HgLaNaF₆ (P3, No. 143) | r2SCAN+rVV10 | magnetization M: 0.0 μ_B/atom
TaRhSr₂O₆ (I4/m, No. 87) | r2SCAN+rVV10 | magnetization M: 0.0 μ_B/atom
La2O2Br (Cmcm) | r2SCAN+rVV10 | magnetization M: 0.0 μ_B/atom
USiS (P4/nmm) | DFT-r2SCAN (remark: the magnetic order is undecided) | magnetization M: 0.0 μ_B/atom
FeC₇I₂ (P2, No. 3) | r2SCAN+rVV10 | magnetization M: 0.0 μ_B/atom
FeMnNa₄O₆ (C2, No. 5) | r2SCAN+U | magnetization M: 0.0 μ_B/atom
ThLaB₂N₂ (P2₁/m, No. 11) | DFT-r2SCAN | magnetization M: 0.0 μ_B/atom
Ca₂O₂F₂ (P-3m1, No. 164) | DFT-r2SCAN | magnetization M: 0.0 μ_B/atom
IrRu₃Ca₂Si₄ (P4₂/mcm, No. 132) | DFT-r2SCAN | magnetization M: 0.0 μ_B/atom
PdLiH (P2₁3, No. 198) | DFT-r2SCAN | magnetization M: 0.0 μ_B/atom
Rb4(N3)3I (P4/mbm) | r2SCAN+rVV10 | magnetization M: 0.0 μ_B/atom
Cs2Ag2Cl5 (P4/mmm) | r2SCAN+rVV10 | magnetization M: 0.0 μ_B/atom